Computed values

r²SCAN+rVV10 predicts that the (103) surface plane of magnesium beryllium selenide (MgBe3Se4) (space group I-42m, no. 121) has a surface energy of 0.77 J/m².
DFT (r2SCAN) predicts that the (130) surface of Ca3Zn2Ge3 (space group Cmcm) has a surface energy of 0.78 J/m².
DFT (r2SCAN) predicts that the (20-1) surface of AgAl3As2Te2 (space group Cm) (remark: may be polar) has a surface energy of 0.50 J/m².
DFT (r2SCAN) gives the (103) surface plane of lanthanum rhodium silicide (LaRh5Si2) (space group Immm, no. 71) (Si-terminated, with 2 Rh beneath) a surface energy of 1.66 J/m².
r²SCAN+rVV10 gives the (213) surface plane of magnesium indium vanadium nitride (Mg2InVN4) (space group I-42m, no. 121) (remark: may be polar) a surface energy of 2.37 J/m².
r²SCAN+rVV10 predicts that the (100) surface of cubic Na3SbSe4 (space group I-43m) has a surface energy of 0.34 J/m².
DFT (r2SCAN) gives the (12-3) surface plane of potassium titanium telluride (KTiTe2) (space group P2/c, no. 13) a surface energy of 0.30 J/m².
r²SCAN+D4 gives a (212)-oriented (BF3)(SOClF)(CF4)2 surface (space group P1, no. 1) a surface energy of 0.07 J/m².
r²SCAN+rVV10 predicts that the (100) surface plane of strontium niobium molybdenum oxide (Sr2NbMoO6) (space group C2/m, no. 12) has a surface energy of 1.54 J/m².
DFT (r2SCAN) predicts that the (11-20) surface of CdHg3Te4 (space group R3m) (6.9 Å film) has a surface energy of 0.20 J/m².
DFT (r2SCAN) gives the (110) surface plane of Ru-Sn compound RuSn2 (space group I4/mcm, no. 140) (terminated by a half-occupied layer of Sn, with Sn beneath) a surface energy of 0.95 J/m².
DFT (r2SCAN) predicts that a (71-1)-oriented Al4GeO8 surface (space group C2/m, no. 12) (Al4GeO8-terminated, with Al4GeO8 beneath) has a surface energy of 1.87 J/m².